{"compound": "Cs2RbH3", "space_group": "I4/mmm", "method": "r²SCAN+rVV10", "hull distance [meV/atom]": 11, "cohesive energy [eV per atom]": 1.85, "ρ_calc [g/cm3]": 3.32}
{"compound": "InUBr6", "space_group": "C2/m, No. 12", "method": "r²SCAN+rVV10", "hull distance [meV/atom]": 131, "cohesive energy [eV per atom]": 3.45, "ρ_calc [g/cm3]": 4.82, "energy of formation including the spin-orbit interaction [eV per atom]": -1.270}
{"compound": "La(SeO3)F", "space_group": "P2_1/c, No. 14", "method": "r2SCAN", "hull distance [meV/atom]": 4, "cohesive energy [eV per atom]": 5.23, "ρ_calc [g/cm3]": 5.19}
{"compound": "LaCoF7", "space_group": "P2_1/c, No. 14", "method": "r²SCAN+U", "hull distance [meV/atom]": 0.0, "ρ_calc [g/cm3]": 4.28}
{"compound": "PbSe6Br2", "space_group": "C2/m, No. 12", "method": "r²SCAN+rVV10", "hull distance [meV/atom]": 64, "cohesive energy [eV per atom]": 2.76, "ρ_calc [g/cm3]": 5.09, "energy of formation including the spin-orbit interaction [eV per atom]": -0.259}
{"compound": "Cs5I3Br2", "space_group": "C2/m", "method": "r²SCAN+rVV10", "hull distance [meV/atom]": 46, "cohesive energy [eV per atom]": 2.98, "ρ_calc [g/cm3]": 3.82, "energy of formation including the spin-orbit interaction [eV per atom]": -1.851}
{"compound": "Tl2PmSmSe4", "space_group": "P2/m, No. 10", "method": "r²SCAN+rVV10", "remark": "4f levels left out", "hull distance [meV/atom]": 0.0, "ρ_calc [g/cm3]": 7.11, "energy of formation including the spin-orbit interaction [eV per atom]": -1.562}
{"compound": "LiNbSe3", "space_group": "Cc", "method": "r2SCAN", "hull distance [meV/atom]": 47, "cohesive energy [eV per atom]": 4.12, "ρ_calc [g/cm3]": 4.63}
{"compound": "C3H3O2N4I", "space_group": "P-1, No. 2", "method": "r²SCAN+rVV10", "hull distance [meV/atom]": 571, "cohesive energy [eV per atom]": 4.28, "ρ_calc [g/cm3]": 2.60, "energy of formation including the spin-orbit interaction [eV per atom]": 0.068}
{"compound": "LiAc2NpS5", "space_group": "Cmc21", "method": "r2SCAN", "hull distance [meV/atom]": 26, "cohesive energy [eV per atom]": 5.33, "ρ_calc [g/cm3]": 6.45, "energy of formation including the spin-orbit interaction [eV per atom]": -2.220}
{"compound": "Hf2N2Te", "space_group": "Immm, No. 71", "method": "r2SCAN", "hull distance [meV/atom]": 0.0, "cohesive energy [eV per atom]": 6.56, "ρ_calc [g/cm3]": 8.90, "energy of formation including the spin-orbit interaction [eV per atom]": -1.638}
{"compound": "FrNa4I5", "space_group": "C2/m, No. 12", "method": "r²SCAN+rVV10", "hull distance [meV/atom]": 52, "ρ_calc [g/cm3]": 4.11, "energy of formation including the spin-orbit interaction [eV per atom]": -1.461}